First-principles data

When Ti7In2B12 (#187) is calculated with PBEsol, the unit-cell volume (21 atoms) is 211.5 Å³.

We ran r2SCAN on W2NiPt3 (Cm) and found that its cell volume V is 174.0 Å³ and its number of atoms in the cell is 12.

When KVSe2 (#194) is calculated with LDA, the unit cell volume (Z = 2) is 159.3 Å³.

We ran HSE06 on Sb2Te2O7 (C2/m) and found that its conventional cell volume (Z = 2) is 387.1 Å³.

We ran PBEsol on Pd and found that its cell volume V (4 atoms) is 58.06 Å³ and its volume per atom is 14.51 Å³.

We ran r2SCAN on Ag2InGa (#160) and found that its unit cell volume (hexagonal axes) is 226.9 Å³ and its number of formula units Z is 3.

When CrCoAl12 (Amm2) is calculated with r2SCAN, the unit cell volume is 420.0 Å³ and the number of formula units Z is 2.

We ran PET-OMat-S (machine-learned potential) on La6PtMg2 (#189) and found that its cell volume (9 atoms) is 291.9 Å³.